Calculated properties

Ti2HfZn3 (P4/mmm) was studied in PBEsol, where its cell volume V equals 94.09 Å³ and its number of formula units Z equals 1.
MnO2 (Fd-3m) was studied in PBEsol, where its cell volume V equals 515.9 Å³ and its number of atoms in the cell equals 48.
intermetallic CaAuCu (Imm2) was studied in HSE03, where its cell volume V (Z = 4) equals 250.8 Å³.
Cd2Sn2AsSb3 (C2) was studied in LDA, where its cell volume V equals 505.4 Å³ and its number of formula units Z equals 2.
Within MACE-MPA-0+D3(BJ) (machine-learned potential), SrAlInSnO6 (R3) is found to have a cell volume V (hexagonal axes, Z = 3) of 439.8 Å³.
Within HSE06, Ba4SbTe2Br (I4/mmm) is found to have a cell volume V of 690.4 Å³ and a number of atoms in the cell of 16.
Mg3Hf2ZrO9 (magnesium hafnium zirconium oxide) (Cmmm) was studied in HSE06, where its cell volume V (Z = 2) equals 408.9 Å³.
cubic double perovskite Ba2FeMoO6 was studied in r2SCAN, where its cell volume V equals 525.3 Å³ and its number of formula units Z equals 4.
Within HSE06, BaCN2 (R-3m) is found to have a cell volume V (hexagonal axes, 12 atoms) of 245.3 Å³.
intermetallic Ni2Pt3Cu3 (Immm) was studied in r2SCAN, where its cell volume V (16 atoms) equals 205.1 Å³ and its volume per atom equals 12.82 Å³.
Within r2SCAN, intermetallic CsSn (P42/nmc) is found to have a cell volume V of 739.5 Å³ and a number of atoms in the cell of 16.
Within r2SCAN, CoSnCl6 (cobalt tin chloride) (R-3) is found to have a cell volume V (hexagonal axes) of 546.7 Å³ and a number of formula units Z of 3.
Within r2SCAN, CdVBr4 (cadmium vanadium bromide) (P2/m) is found to have a cell volume V (6 atoms) of 173.2 Å³.
Within PBE, ordered K0.5Na0.5TaO3 (P4/mmm) is found to have a cell volume V (10 atoms) of 128.4 Å³.
Within r2SCAN, ZrFe4P2 (zirconium iron phosphide) (P42/mnm) is found to have a cell volume V (Z = 2) of 179.8 Å³ and a volume per atom of 12.84 Å³.
Within PBE, NbGe2 (niobium germanide) (Pnma) is found to have a cell volume V (Z = 4) of 207.1 Å³.
BaTe2O6 (Cmcm) was studied in PBEsol, where its cell volume V (Z = 4) equals 527.4 Å³.
Within PBE, ordered Ba0.5Sr0.5TiO3 (Amm2) is found to have a cell volume V of 258.7 Å³, a number of atoms in the cell of 20 and a volume per atom of 12.93 Å³.
Within PBEsol, Pb2Hg2ZnSe5 (I-4m2) is found to have a cell volume V of 622.0 Å³, a number of formula units Z of 2 and a volume per atom of 31.10 Å³.
Within PBE, TaVO5 (tantalum vanadium oxide) (Pm) is found to have a cell volume V of 90.29 Å³ and a number of formula units Z of 1.
Ni6InAs (nickel indium arsenide) (P4/mmm) was studied in MACE-MPA-0 (machine-learned potential), where its cell volume V equals 98.39 Å³, its number of formula units Z equals 1 and its volume per atom equals 12.30 Å³.
Within r2SCAN, intermetallic Ni3Sn4 (C2/m) is found to have a cell volume V (14 atoms) of 248.4 Å³.
LuNi2B2C (I4/mmm) was studied in revPBE, where its cell volume V equals 129.4 Å³ and its number of atoms in the cell equals 12.
SnSi2 (tin silicide) (I41/amd) was studied in LDA, where its cell volume V equals 289.4 Å³ and its number of formula units Z equals 4.
Hf2Si2Ge3C (Fmm2) was studied in PET-OMat-S (machine-learned potential), where its cell volume V (32 atoms) equals 604.5 Å³.
MgMoO4 (magnesium molybdenum oxide) (I41/a) was studied in PET-MAD-S 1.6 (machine-learned potential), where its cell volume V equals 261.9 Å³, its number of formula units Z equals 4 and its volume per atom equals 10.91 Å³.
ordered Mg0.2Zn0.8O (C2/m) was studied in r2SCAN, where its cell volume V equals 192.7 Å³ and its number of atoms in the cell equals 20.
Within r2SCAN+D3(BJ), CdGa2GeO6 (P-3m1) is found to have a cell volume V of 115.5 Å³ and a number of atoms in the cell of 10.
Within r2SCAN, rocksalt MgTe is found to have a cell volume V of 210.6 Å³ and a number of atoms in the cell of 8.
Within r2SCAN, Ca3WO6 (P21/c) is found to have a cell volume V of 259.2 Å³ and a number of formula units Z of 2.
Be5S4Te (I-4m2) was studied in r2SCAN, where its cell volume V equals 318.6 Å³, its number of formula units Z equals 2 and its volume per atom equals 15.93 Å³.
Within MACE-MPA-0 (machine-learned potential), Ba2LaRuO6 (barium lanthanum ruthenium oxide) (R-3) is found to have a cell volume V (hexagonal axes, 30 atoms) of 483.6 Å³.